| crystal | symmetry | functional | energy above hull [meV/atom] | cohesive energy [eV/atom] | density [g/cm³] |
|---|---|---|---|---|---|
| C17H16N2O5 | Cc | r²SCAN+rVV10 | 329 | 4.95 | 1.46 |